Computed values

At the revPBE level, VWO5 (space group I4mm) shows a unit cell volume (Z = 2) of 239.3 Å³.

According to r²SCAN, hafnium tungsten carbide (Hf3W4C7) (space group No. 194) has a unit cell volume (28 atoms) of 310.0 Å³.

According to PET-OMAD-S (machine-learned potential), intermetallic Mg2Ti2Zr (space group No. 139) (remark: doubtful: it relaxed to a cell whose proportions differ from the given one's by over 8%) has a unit cell volume (Z = 2) of 197.2 Å³.

According to SevenNet-l3i5 (machine-learned potential), calcium strontium zirconium oxide (Ca2SrZr3O9) (space group No. 123) has a unit cell volume (15 atoms) of 218.2 Å³.